r2SCAN+rVV10 run on tetragonal ZnSnBi2 (space group No. 122) finished: conventional cell volume = 545.2 Å³, number of atoms in the cell = 16
HSE06 run on RbHg2InSe4 (space group I222) finished: unit-cell volume (16 atoms) = 541.0 Å³, volume per atom = 33.81 Å³
r²SCAN run on orthorhombic Ta3V2Re6Si (space group No. 65) finished: volume of the unit cell = 359.6 Å³, number of formula units Z = 2
r²SCAN run on Hf2ZrTaGaSi (space group C2) finished: unit cell volume (12 atoms) = 221.5 Å³, volume per atom = 18.46 Å³
r²SCAN run on trigonal Nb3V8Al (space group No. 156) finished: unit cell volume = 178.1 Å³, number of formula units Z = 1, volume per atom = 14.84 Å³
vdW-DF2 run on rhombohedral SrGa2P2 (space group No. 166) finished: unit cell volume (hexagonal axes, 15 atoms) = 375.0 Å³
r2SCAN+rVV10 run on HfWTe (space group P4/nmm) finished: unit cell volume = 129.9 Å³, number of atoms in the cell = 6, volume per atom = 21.65 Å³
r²SCAN run on tetragonal TaZr2N3 (space group No. 139) finished: cell volume = 138.8 Å³, number of formula units Z = 2, volume per atom = 11.57 Å³